Computed values

V4AlC3 MAX phase (10-12) / r²SCAN / surface energy 2.37 J/m²